DFT results

| formula | space group | method | remark | result |
|---|---|---|---|---|
| Re3S2Br2Cl3 | C2/m, monoclinic | DFT-PBE | - | unit-cell volume (40 atoms) 1614 Å³ |
| YGa3As2N2 | Pmm2 | DFT (r2SCAN) | - | unit-cell volume 142.2 Å³; number of formula units Z 1 |
| YCuPb | P63mc | DFT (r2SCAN) | - | unit-cell volume (Z = 2) 134.4 Å³; volume per atom 22.40 Å³ |
| Ti2MoAl | Fm-3m, cubic | LAK | - | unit-cell volume (16 atoms) 263.7 Å³ |
| Ba3Ti2SnO9 | Pmm2 | rigid-ion Morse (force field) | doubtful | unit-cell volume (15 atoms) 198.6 Å³; volume per atom 13.24 Å³ |
| Mg5Pd4Co | P4/mmm | DFT (r2SCAN) | - | unit-cell volume (Z = 1) 151.7 Å³ |
| CaNbVO6 | Cm | r²SCAN+rVV10 | - | unit-cell volume 230.4 Å³; number of atoms in the cell 18; volume per atom 12.80 Å³ |
| Ca2AcAsO6 | R3, rhombohedral | DFT-PBEsol | - | unit-cell volume (hexagonal axes) 383.1 Å³; number of formula units Z 3 |
| Zr2Ta2CN | P2/m, monoclinic | SG4 | - | unit-cell volume 88.33 Å³; number of atoms in the cell 6 |
| IrPt7 | Fm-3m, cubic | DFT (r2SCAN) | - | unit-cell volume 484.5 Å³; number of atoms in the cell 32 |
| NbZn2 | Fd-3m, cubic | DFT-PBEsol | - | unit-cell volume 346.7 Å³; number of formula units Z 8 |
| PdPb2 | I4/mcm, tetragonal | revTPSS | - | unit-cell volume 275.0 Å³; number of atoms in the cell 12 |
| Ba2HgFeS4 | P4/mmm, tetragonal | SevenNet-l3i5 (machine-learned potential) | - | unit-cell volume 236.9 Å³; number of formula units Z 1; volume per atom 29.62 Å³ |
| MgSc3Mn2 | P4/mmm, tetragonal | DFT-PBEsol | - | unit-cell volume (Z = 1) 108.8 Å³; volume per atom 18.14 Å³ |
| LaYAl2O6 | R32, rhombohedral | revPBE | - | unit-cell volume (hexagonal axes) 331.4 Å³; number of formula units Z 3; volume per atom 11.05 Å³ |
| zircon (ZrSiO4) | - | DFT-PBEsol | - | unit-cell volume 261.8 Å³; number of atoms in the cell 24 |
| Ba4Ge3S9Cl2 | P63 | r²SCAN0 | - | unit-cell volume 1025 Å³; number of atoms in the cell 36 |
| Ba2Cu | Amm2, orthorhombic | MS-B86bl | - | unit-cell volume (Z = 2) 267.2 Å³ |
| Zn5CN2 | P3, trigonal | r²SCAN+rVV10 | - | unit-cell volume 897.8 Å³; number of formula units Z 9 |
| ordered NiAs0.5Sb0.5 | P-6m2, hexagonal | DFT (r2SCAN) | - | unit-cell volume (4 atoms) 62.61 Å³ |
| Cu2CdGeSe2Te2 | Fmm2, orthorhombic | PET-OMat-S (machine-learned potential) | - | unit-cell volume (32 atoms) 851.7 Å³; volume per atom 26.62 Å³ |
| Ag2ZnCl4 | I-4, tetragonal | PET-OMAD-S (machine-learned potential) | - | unit-cell volume (Z = 2) 349.0 Å³; volume per atom 24.93 Å³ |
| Ag3Ga | P-6m2 | DFT (r2SCAN) | - | unit-cell volume 68.20 Å³; number of formula units Z 1; volume per atom 17.05 Å³ |
| HgNiF6 | R-3m, rhombohedral | DFT (r2SCAN) | - | unit-cell volume (hexagonal axes) 277.0 Å³; number of atoms in the cell 24 |
| ScCoFeGe2 | I-4m2, tetragonal | DFT (r2SCAN) | - | unit-cell volume (Z = 2) 146.6 Å³ |
| Na2ZnTiTe4 | I-4 | PET-OMat-S (machine-learned potential) | - | unit-cell volume 578.0 Å³; number of formula units Z 2 |
| NbPtSe4 | P2/m | PBE+D3(BJ) | - | unit-cell volume 128.1 Å³; number of formula units Z 1 |
| NbCu | P4/nmm, tetragonal | PET-MAD-S 1.6 (machine-learned potential) | - | unit-cell volume 60.79 Å³; number of atoms in the cell 4; volume per atom 15.20 Å³ |
| Sc4Al3N7 | R3m, rhombohedral | DFT (r2SCAN) | - | unit-cell volume (hexagonal axes) 421.7 Å³; number of atoms in the cell 42 |
| ordered In0.5Al0.5As | P-6m2, hexagonal | DFT (r2SCAN) | - | unit-cell volume 99.90 Å³; number of atoms in the cell 4 |
| CdNiTe2 | Cm, monoclinic | PET-OMat-S (machine-learned potential) | - | unit-cell volume (Z = 2) 230.7 Å³ |
| In2GaAs3 | I-4m2, tetragonal | revPBE+D3 | - | unit-cell volume 329.6 Å³; number of formula units Z 2 |